Simulation summary

Calculations on Mg$_4$Se$_3$O in Pm$\bar{3}$m, No. 221 with PBEsol yield a volume of the unit cell of 143.7 Å³ and a number of formula units Z of 1.
With PBE+U, we obtain for EuReBC in Pmmn a cell volume of 230.4 Å³ and a number of formula units Z of 4.
With r2SCAN, we obtain for La$_6$CuZn in P4/mmm, No. 123 a volume of the unit cell of 254.1 Å³, a number of atoms in the cell of 8 and a volume per atom of 31.76 Å³.
Calculations on MgBe$_2$ZnSe$_4$ in P$\bar{4}$2m, No. 111 with HSEsol yield a cell volume of 161.5 Å³, a number of atoms in the cell of 8 and a volume per atom of 20.19 Å³.